Calculated properties

DFT (r2SCAN) gives Cd2MnTe3 [I-4m2] (plane: (0 0 1), along: 1 0 0) an ideal strength τ<sub>max</sub> for (001)[100] shear of 4.76 GPa and a shear strain at maximum shear stress of 34 %.

DFT (r2SCAN) predicts that TiNb2Pd8 [C2/m] has an occupation n_3d per Ti atom of 2.7, a Ti 3d-band center vs. E<sub>F</sub> (occupied states) of -2.29 eV, an occupation n_4d per Nb atom of 4.0, a Nb 4d-band center vs. E<sub>F</sub> (occupied states) of -3.00 eV, an occupation n_4d per Pd atom of 9.2 and a Pd 4d-band center vs. E<sub>F</sub> (occupied states) of -3.47 eV.